We ran PBEsol on La₂CoSiGe (Cm, no. 8) (-2.4% [100] uniaxial strain) and found that its calculated band gap is 0.00 eV.

We ran r²SCAN on Zr₆CoIn₂ (P-62m, no. 189) and found that its calculated band gap is 0.00 eV.

We ran HSE06 on MgBe₂Te₃ (Cc, no. 9) and found that its calculated band gap is 3.20 eV.

When Mg₂SeTe (P4/mmm, no. 123) is calculated with MS2, the calculated band gap is 1.09 eV.